Cl₁₂Cu₃PaRb₂ in C2/m / r2SCAN+U+rVV10 / spin polarisation at the Fermi level: -26 %
cuprous aluminum tetrabromide in I4̄, same cell size and shape as CuAlCl₄ / PBEsol0 (remark: without LO-TO splitting) / ω_max(Γ): 412 cm-1
Ni₂Sc(331) surface in Fd3̄m, nonmagnetic calculation / r²SCAN / workfunction: 3.6 eV
BaF₁₀Ti₂ in C2/c, F vacancy, 8f site, fractional coordinates 0.08, 0.36, 0.55 / r2SCAN with HSE06 band edges (remark: further charges may be stable; Its formation energy is below zero at every Fermi level, so either the crystal takes up this defect in bulk, or a competing phase that would limit it isn't listed) / ZPL position for hole capture by a center of charge 0: 4.35 eV / reorganization energy for hole capture by the q = 0 defect: 1.47 eV / mean phonon energy ħω for hole capture at q = 0: 63 meV / S (Huang–Rhys, lower bound) for h⁺ capture at q = 0: 23.2 / classical hole capture barrier (q = 0): 1.41 eV / emission peak energy for radiative hole capture in charge state 0: 2.88 eV
C₆Hf₅Sc(010) surface in C2/m, thickness t = 4.9 Å / EV93 / workfunction: 3.3 eV
Mo5As4 in I4/m / r²SCAN / ΔH_f: -0.3 eV atom⁻¹
BPSi₂ in I2₁2₁2₁ / r²SCAN / ΔH_f: -0.1 eV atom⁻¹
Au(110) deposited on NdScO₃(001) / r2SCAN+rVV10 (remark: this method failed a lab check: work of separation) / interface separation energy: 1.15 J/m²
Ga₃In₂P₃S₃ in Pmm2 / HSE06 (remark: with a line 93% as strong at 340 cm⁻¹) / strongest IR-active phonon frequency from the HSE06 hybrid functional: 324 cm-1
3R-TaS2 in R3m, -0.5% uniaxial strain along [1-100] / r2SCAN+D3(BJ) / average Poisson strain: 0.106 %
SnNb₂O₆(100) deposited on InGaO₃(0001) / r2SCAN+rVV10 / interface separation energy: 1.09 J/m² / minimum interfacial distance: 1.84 angstrom / potential step due to the interface dipole: -0.33 eV
AuC₃Sc₄ in P6₃/mmc / r²SCAN / mean Bader charge on scandium atoms: 1.71 e / mean Bader charge on gold atoms: -0.88 e / mean Bader charge on carbon atoms: -1.99 e
Br₈In₆Mg in R3̄ / r2SCAN+rVV10 / mean atomic volume: 33 A^3/atom
Cu5Al2Si in Pbam / r²SCAN / electric field gradient (EFG) V_zz at aluminum nuclei: -0.51 ×10²¹ V/m² / asymmetry parameter η of the Al EFG tensor: 0.86 / Al quadrupolar coupling magnitude: 1.80 MHz / highest ν_NQR(Al): 0.487 MHz / electric field gradient (EFG) V_zz at silicon nuclei: 1.57 ×10²¹ V/m² / asymmetry parameter η of the Si EFG tensor: 0.27
F₆MoSn in P1̄ / r2SCAN+U / AFM–PM transition temperature T_N: 2.7 K / mean-field transition temperature T_MF: 3.4 K / Curie–Weiss temperature: 0.65 K / magnon bandwidth: 1.2 meV / largest spin-wave velocity: 0.40 km s⁻¹ / minimum spin-wave velocity: 0.23 km s⁻¹
BaO₆Si₂Sn in Cmcm, 600 K / r²SCAN / median free path of the heat carriers: 7.8 nm / thermal-conductivity-weighted median phonon group velocity: 2.7 km s⁻¹ / median relaxation time of heat-carrying phonons: 2.9 ps
CaSb10O10S6 in C2/c, Eu on Ca's site / r2SCAN with HSE06 band edges (remark: The perfect crystal gains by a distortion that a defect or a carrier set off in another calculation, so it is probably unstable at 0 K, and these numbers are for the undistorted form) / 300 K emission peak width (FWHM) for capture of a VBM hole by the 0 charge state: 0.29 eV
phenakite-type dilithium tetrafluoroberyllate / r²SCAN / splitting of the top two valence bands: 0.00 eV
RhAs3 in Im-3 / MS2 / C33: 251 GPa / C44: 80.1 GPa / C66: 80.1 GPa
NRh₂Zr₄ in Fd3̄m / r²SCAN / mean atomic volume: 17 A^3/atom
InGaP₂(100) [zincblende (110)]/PbSe(100) stack / r2SCAN+rVV10 with HSE06 band edges / ΔE_v (InGaP₂ relative to PbSe): -0.350 eV
HgMg₃S₄ in P4̄3m, N atom occupying a S lattice site, at the chemical potential limit most favorable to the defect / r2SCAN with HSE06 band edges / formation energy at the VBM for charge state +3: 2.13 eV / formation energy at the VBM for charge state +2: 2.84 eV / formation energy at the VBM for charge state +1: 3.33 eV / formation energy at the VBM for charge state 0: 4.39 eV / formation energy at the VBM for charge state -1: 5.24 eV
Li₂PtSi₃ in P6₃/mmc / r²SCAN / ΔH_f: -0.5 eV atom⁻¹
Al₅Ir₆Li in Cmmm, +1% strain applied along the [001] axis / r²SCAN / theoretical bandgap: 0.0 eV